Calculated properties

compound; space group; method; cell volume V (4 atoms) [Å³]; volume per atom [Å³]
Pb; Fm-3m; DFT (PBEsol); 119.9; 29.98